Simulation summary

Na2MnTiS4 (P2/m)
functional: DFT-r2SCAN
vibrational contribution to the entropy at 50 K: 16.0 J/(mol K)
vibrational contribution to the entropy at 100 K: 67.2 J/(mol K)
vibrational contribution to the entropy at 200 K: 167.2 J/(mol K)
vibrational contribution to the entropy at 298 K: 237.6 J/(mol K)
vibrational contribution to the entropy at 600 K: 371.2 J/(mol K)
vibrational contribution to the entropy at 1000 K: 472.0 J/(mol K)

Ba3SrF8 (I4/mmm, tetragonal)
functional: DFT-r2SCAN
vibrational contribution to the entropy at 50 K: 32 J/(mol K)
vibrational contribution to the entropy at 100 K: 113 J/(mol K)
vibrational contribution to the entropy at 200 K: 263 J/(mol K)
vibrational contribution to the entropy at 298 K: 368 J/(mol K)
vibrational contribution to the entropy at 600 K: 570 J/(mol K)
vibrational contribution to the entropy at 1000 K: 721 J/(mol K)

Sb4Se3 (R-3m, rhombohedral)
functional: r²SCAN+rVV10
vibrational contribution to the entropy at 50 K: 59.5 J/(mol K)
vibrational contribution to the entropy at 100 K: 142.1 J/(mol K)
vibrational contribution to the entropy at 200 K: 250.6 J/(mol K)
vibrational contribution to the entropy at 298 K: 317.8 J/(mol K)
vibrational contribution to the entropy at 600 K: 438.2 J/(mol K)
vibrational contribution to the entropy at 1000 K: 527.1 J/(mol K)

Hg3BeSe4 (I-42m, tetragonal)
functional: r²SCAN+rVV10
vibrational contribution to the entropy at 50 K: 85.6 J/(mol K)
vibrational contribution to the entropy at 100 K: 164.8 J/(mol K)
vibrational contribution to the entropy at 200 K: 274.4 J/(mol K)
vibrational contribution to the entropy at 298 K: 346.4 J/(mol K)
vibrational contribution to the entropy at 600 K: 480.8 J/(mol K)
vibrational contribution to the entropy at 1000 K: 581.6 J/(mol K)

Sc5Hf3N8 (R-3m, rhombohedral)
functional: DFT-r2SCAN
vibrational contribution to the entropy at 50 K: 10 J/(mol K)
vibrational contribution to the entropy at 100 K: 51 J/(mol K)
vibrational contribution to the entropy at 200 K: 165 J/(mol K)
vibrational contribution to the entropy at 298 K: 272 J/(mol K)
vibrational contribution to the entropy at 600 K: 512 J/(mol K)
vibrational contribution to the entropy at 1000 K: 706 J/(mol K)

Y4TeSe5 (C2/m)
functional: r²SCAN+rVV10
vibrational contribution to the entropy at 50 K: 55 J/(mol K)
vibrational contribution to the entropy at 100 K: 153 J/(mol K)
vibrational contribution to the entropy at 200 K: 299 J/(mol K)
vibrational contribution to the entropy at 298 K: 393 J/(mol K)
vibrational contribution to the entropy at 600 K: 564 J/(mol K)
vibrational contribution to the entropy at 1000 K: 690 J/(mol K)

W2NCl8 (P-1)
functional: r²SCAN+U+rVV10
vibrational contribution to the entropy at 50 K: 56 J/(mol K)
vibrational contribution to the entropy at 100 K: 135 J/(mol K)
vibrational contribution to the entropy at 200 K: 266 J/(mol K)
vibrational contribution to the entropy at 298 K: 360 J/(mol K)
vibrational contribution to the entropy at 600 K: 539 J/(mol K)
vibrational contribution to the entropy at 1000 K: 676 J/(mol K)

Nb2Co2AlSb (I-42d, tetragonal)
functional: DFT-r2SCAN
vibrational contribution to the entropy at 50 K: 7.8 J/(mol K)
vibrational contribution to the entropy at 100 K: 37.8 J/(mol K)
vibrational contribution to the entropy at 200 K: 105.6 J/(mol K)
vibrational contribution to the entropy at 298 K: 157.2 J/(mol K)
vibrational contribution to the entropy at 600 K: 255.6 J/(mol K)
vibrational contribution to the entropy at 1000 K: 331.2 J/(mol K)

Co21Ga2B6 (Fm-3m, cubic)
functional: DFT-r2SCAN
vibrational contribution to the entropy at 50 K: 41 J/(mol K)
vibrational contribution to the entropy at 100 K: 177 J/(mol K)
vibrational contribution to the entropy at 200 K: 473 J/(mol K)
vibrational contribution to the entropy at 298 K: 705 J/(mol K)
vibrational contribution to the entropy at 600 K: 1166 J/(mol K)
vibrational contribution to the entropy at 1000 K: 1525 J/(mol K)

Hf3GaC (Cmcm, orthorhombic)
functional: DFT-r2SCAN
vibrational contribution to the entropy at 50 K: 15.0 J/(mol K)
vibrational contribution to the entropy at 100 K: 52.5 J/(mol K)
vibrational contribution to the entropy at 200 K: 112.5 J/(mol K)
vibrational contribution to the entropy at 298 K: 154.5 J/(mol K)
vibrational contribution to the entropy at 600 K: 235.5 J/(mol K)
vibrational contribution to the entropy at 1000 K: 298.0 J/(mol K)

Na2ThF6 (P321, trigonal)
functional: DFT-r2SCAN
vibrational contribution to the entropy at 50 K: 25.2 J/(mol K)
vibrational contribution to the entropy at 100 K: 75.6 J/(mol K)
vibrational contribution to the entropy at 200 K: 174.6 J/(mol K)
vibrational contribution to the entropy at 298 K: 249.3 J/(mol K)
vibrational contribution to the entropy at 600 K: 396.0 J/(mol K)
vibrational contribution to the entropy at 1000 K: 508.5 J/(mol K)

Tm2Ni2Al (Immm)
functional: DFT-r2SCAN
vibrational contribution to the entropy at 50 K: 22.0 J/(mol K)
vibrational contribution to the entropy at 100 K: 68.0 J/(mol K)
vibrational contribution to the entropy at 200 K: 137.5 J/(mol K)
vibrational contribution to the entropy at 298 K: 183.5 J/(mol K)
vibrational contribution to the entropy at 600 K: 268.5 J/(mol K)
vibrational contribution to the entropy at 1000 K: 331.5 J/(mol K)